Simulation summary

- SmMgIn [P-62m], holes: r2SCAN with spin–orbit coupling (remark: The undoped crystal's own electrons and holes change the coefficient by 10 μV/K or more up to 10²⁰ per cm³ at 300 K, up to 10²¹ at 600 K and up to 10²¹ at 900 K, and the second set's often at heavier doping and lower temperature too. Those values, of which some even have their sign reversed, hang on the overlap, and on giving electrons and holes the same relaxation time. r2SCAN can close a real gap. In the DFT code and without spin-orbit coupling, HSE06 gives these bands no gap) Seebeck coefficient at 300 K (doping 1e+18 per cm³) -15 μV/K, Seebeck coefficient at 300 K (doping 1e+19 per cm³) -16 μV/K, Seebeck coefficient at 300 K (doping 1e+20 per cm³) -16 μV/K, Seebeck coefficient at 300 K (doping 1e+21 per cm³) 23 μV/K
- HgF2 [Fm-3m], electrons: HSE06 with spin–orbit coupling Seebeck coefficient at 300 K (doping 1e+18 per cm³) -357 μV/K, Seebeck coefficient at 300 K (doping 1e+19 per cm³) -172 μV/K, Seebeck coefficient at 300 K (doping 1e+20 per cm³) -49 μV/K
- Rh6Sn5B2 [P-62m], holes: HSE06 with spin–orbit coupling Seebeck coefficient at 300 K (doping 1e+18 per cm³) 5 μV/K, Seebeck coefficient at 300 K (doping 1e+19 per cm³) 5 μV/K, Seebeck coefficient at 300 K (doping 1e+20 per cm³) 5 μV/K, Seebeck coefficient at 300 K (doping 1e+21 per cm³) 6 μV/K
- InNbB2O6 [Pmn21], holes: HSE06 with spin–orbit coupling Seebeck coefficient at 300 K (doping 1e+18 per cm³) 588 μV/K, Seebeck coefficient at 300 K (doping 1e+19 per cm³) 390 μV/K, Seebeck coefficient at 300 K (doping 1e+20 per cm³) 203 μV/K, Seebeck coefficient at 300 K (doping 1e+21 per cm³) 69 μV/K
- BiInSe3 [R3m], negative charge carriers (e⁻): HSE06 with spin–orbit coupling Seebeck coefficient at 300 K (doping 1e+18 per cm³) -330 μV/K, Seebeck coefficient at 300 K (doping 1e+19 per cm³) -146 μV/K, Seebeck coefficient at 300 K (doping 1e+20 per cm³) -47 μV/K
- WSeS (tungsten sulfoselenide) [P-3m1], holes: r2SCAN with spin–orbit coupling (remark: The undoped crystal's own electrons and holes change the coefficient by 10 μV/K or more up to 10¹⁸ per cm³ at 600 K and up to 10¹⁹ at 900 K, and the second set's often at heavier doping and lower temperature too. Those values hang on the gap, and on giving electrons and holes the same relaxation time. r2SCAN usually makes a gap too narrow. HSE06 gives these bands a gap of 0.96 eV) Seebeck coefficient at 300 K (doping 1e+18 per cm³) 489 μV/K, Seebeck coefficient at 300 K (doping 1e+19 per cm³) 292 μV/K, Seebeck coefficient at 300 K (doping 1e+20 per cm³) 115 μV/K, Seebeck coefficient at 300 K (doping 1e+21 per cm³) 26 μV/K
- Nb2Co2InSb [I-42d], negative charge carriers (e⁻): r2SCAN with spin–orbit coupling (remark: The undoped crystal's own electrons and holes change the coefficient by 10 μV/K or more up to 10¹⁸ per cm³ at 600 K and up to 10¹⁹ at 900 K, and the second set's often at heavier doping and lower temperature too. Those values hang on the gap, and on giving electrons and holes the same relaxation time. HSE06 gives these bands a gap of 0.89 eV) Seebeck coefficient at 300 K (doping 1e+18 per cm³) -616 μV/K, Seebeck coefficient at 300 K (doping 1e+19 per cm³) -420 μV/K, Seebeck coefficient at 300 K (doping 1e+20 per cm³) -236 μV/K, Seebeck coefficient at 300 K (doping 1e+21 per cm³) -89 μV/K
- Ag2BeSiTe4 [I-4], negative charge carriers (e⁻): r2SCAN with spin–orbit coupling Seebeck coefficient at 300 K (doping 1e+18 per cm³) -424 μV/K, Seebeck coefficient at 300 K (doping 1e+19 per cm³) -232 μV/K, Seebeck coefficient at 300 K (doping 1e+20 per cm³) -84 μV/K, Seebeck coefficient at 300 K (doping 1e+21 per cm³) -38 μV/K
- Ba2SrCaTe4 [P2/m], negative charge carriers (e⁻): HSE06 with spin–orbit coupling Seebeck coefficient at 300 K (doping 1e+18 per cm³) -476 μV/K, Seebeck coefficient at 300 K (doping 1e+19 per cm³) -284 μV/K, Seebeck coefficient at 300 K (doping 1e+20 per cm³) -116 μV/K, Seebeck coefficient at 300 K (doping 1e+21 per cm³) -30 μV/K
- rock-salt ScSb [Fm-3m], electrons: r2SCAN with spin–orbit coupling (remark: The undoped crystal's own electrons and holes change the coefficient by 10 μV/K or more up to 10²¹ per cm³ at 300 K, up to 10²¹ at 600 K and up to 10²¹ at 900 K, and the second set's often at heavier doping and lower temperature too. Those values hang on the overlap, and on giving electrons and holes the same relaxation time. r2SCAN can close a real gap. HSE06 gives these bands no gap) Seebeck coefficient at 300 K (doping 1e+18 per cm³) -5 μV/K, Seebeck coefficient at 300 K (doping 1e+19 per cm³) -5 μV/K, Seebeck coefficient at 300 K (doping 1e+20 per cm³) -5 μV/K, Seebeck coefficient at 300 K (doping 1e+21 per cm³) -7 μV/K
- Ca2Ga2SiO6(OH)2 [I-42m], holes: HSE06 with spin–orbit coupling (remark: The holes are so heavy that they may hop rather than move in bands, which the calculation assumes) Seebeck coefficient at 300 K (doping 1e+18 per cm³) 785 μV/K, Seebeck coefficient at 300 K (doping 1e+19 per cm³) 586 μV/K, Seebeck coefficient at 300 K (doping 1e+20 per cm³) 387 μV/K, Seebeck coefficient at 300 K (doping 1e+21 per cm³) 184 μV/K
- PtSe2 (platinum diselenide) [R-3m], negative charge carriers (e⁻): HSE06 with spin–orbit coupling Seebeck coefficient at 300 K (doping 1e+18 per cm³) -566 μV/K, Seebeck coefficient at 300 K (doping 1e+19 per cm³) -369 μV/K, Seebeck coefficient at 300 K (doping 1e+20 per cm³) -187 μV/K, Seebeck coefficient at 300 K (doping 1e+21 per cm³) -58 μV/K